Calculations on Ni2Co2Fe (R-3m, no. 166) with DFT-PBEsol yield a density of states within about 0.2 eV of the Fermi energy of 0.892 states/eV per atom, a spin polarization ratio near the Fermi energy of -56.03 % and a highest spin magnetic moment among all atomic sites of 2.381 μB.

Calculations on KTl3Mn2Cl9 (P-3m1) with DFT-HSE06 yield a theoretical band gap in one spin channel of 4.95 eV.

Calculations on RhCu3F9 (Cc, no. 9) with r2SCAN+U yield a ΔH_f of -1.74 eV atom⁻¹.

Calculations on Sn4PtBa (Cmcm, no. 63) with DFT-r2SCAN yield a per-atom electron population of the occupied Ba(5p) states of 5.9, a mean energy of the filled barium 5p states measured from the Fermi level of -14.04 eV, a per-atom electron population of the occupied Pt(5d) states of 9.1, a mean energy of the filled platinum 5d states measured from the Fermi level of -3.88 eV, a per-atom electron population of the occupied Sn(5s) states of 1.6 and a mean energy of the filled tin 5s states measured from the Fermi level of -7.15 eV.

Calculations on Sc4Si2C (C2/m, no. 12) with DFT-r2SCAN yield a relative change in magnetic moment per unit volumetric strain, (dM/M)/(dV/V) of 0.03 and a K of 100 GPa.

With DFT-r2SCAN, we obtain for ordered AgScS1.5Se0.5 (C2, no. 5) (under biaxial strain of +2% in the (001) plane) a lowest q = 0 optical phonon frequency ν_opt (minus sign if imaginary) of 29.19 cm⁻¹, an average ε_∞ of 6.044 and a static refractive index n(0) averaged over directions of 2.458.

With DFT-HSE06, we obtain for Rh3MgY4O12 (P-1, no. 2) a theoretical energy band gap of 0.09 eV.

Calculations on ordered Mg0.25Hg0.125Zn0.625Se (P3m1, no. 156) (lattice parameters set to Mg2HgZn5S8 values) with SG4 yield a theoretical smallest direct gap of 0.900 eV.

Calculations on ordered ZnSe0.125Te0.875 (P3m1, no. 156) with GW (G0W0 from r2SCAN) yield a theoretical energy band gap of 1.86 eV.

Calculations on RhNd2Si3 (P6/mmm, no. 191) with DFT-r2SCAN yield an ε_2 at 3 eV excluding the intraband (Drude) term of 12 and an ε_2 at 5 eV excluding the intraband (Drude) term of 9.6.

With r2SCAN+U+rVV10 shifted to the HSE06 gap, we obtain for MnLiH4P4O14 (P-1, no. 2) a refractive index at 589 nm for light polarized at 55° to b of 1.58, a refractive index n at 30° from [100] (λ = 589 nm) of 1.66 and a principal refractive index at 589 nm (axis inclined 27° to c) of 1.67.

With r2SCAN+rVV10, we obtain for the (110) surface of Ba2ZnAs2 (Ibam) (ending in Ba over As) a surface energy σ of 0.62 J/m².

Calculations on Al7Ba2Ge (P-4m2, no. 115) with DFT-r2SCAN yield a density of states within about 0.2 eV of the Fermi energy of 0.203 states/eV per atom.

With DD-RSH-CAM, we obtain for aluminum orthovanadate (AlVO4) (P2/c, no. 13) a theoretical smallest direct gap of 3.735 eV.

With DFT-r2SCAN, we obtain for SnRuCoV (F-43m, no. 216) a ΔH_f of -0.17 eV atom⁻¹.

Calculations on CoVP (Pnma, no. 62) (double counting: fixed, kelvin: 600) with PBEsol+DMFT at 600 K with a fixed double counting yield a magnetic-ion character at the poorer band edge in DMFT, set to 0 if gapless or if a wide band determines the gap of 0.00 %.

With r2SCAN with HSE06 band edges, we obtain for phosphorus on the arsenic site (P_As) in ordered GaAs0.875P0.125 (F-43m, no. 216) (4a site (0, 0, 0), most favorable growth conditions for the defect) a formation energy at the VBM for charge state 0 of 0.04 eV.

Calculations on Al2Ge2O7 (C2/m, no. 12) with SevenNet-l3i5 (machine-learned potential) yield a lowest q = 0 optical phonon frequency ν_opt (minus sign if imaginary) of -102.4 cm⁻¹.

With r2SCAN with spin–orbit coupling, we obtain for C12H13NO8 (P-1, no. 2) a spin-splitting energy ΔE (VB) of 0.00 meV, a valence-band spin-splitting coefficient α of 0.00 eV Å, a spin-splitting energy ΔE (CB) of 0.00 meV and a spin-splitting strength α in the conduction band of 0.00 eV Å.

With DFT-r2SCAN, we obtain for VAlEu3S7 (P6_3, no. 173) an atomic volume of 22.4 Å³/atom.

With r2SCAN with spin–orbit coupling, we obtain for negative charge carriers (e⁻) in GaInZnTeS3 (P1, no. 1) an absolute Seebeck coefficient S(T = 600 K) at doping level N = 1e+18 cm⁻³ of -399 μV K⁻¹, an absolute Seebeck coefficient S(T = 600 K) at doping level N = 1e+19 cm⁻³ of -212 μV K⁻¹ and an absolute Seebeck coefficient S(T = 600 K) at doping level N = 1e+20 cm⁻³ of -92 μV K⁻¹.

With r2SCAN with HSE06 band edges, we obtain for a TiAl2 contact on β-Ga2O3(100) (remark: this method failed its lab check) an electron barrier height of 0.00 eV and a hole barrier height of 4.18 eV.

Calculations on Zr migration by the interstitial mechanism in TiO2 (I41/amd) (anatase, charge +4) with DFT-HSE06 yield an E_mig for 3D diffusion of 2.12 eV.

With PET-OMat-S (machine-learned potential), we obtain for BaCuSn (P4/nmm) a lowest q = 0 optical phonon frequency ν_opt (minus sign if imaginary) of 14.20 cm⁻¹.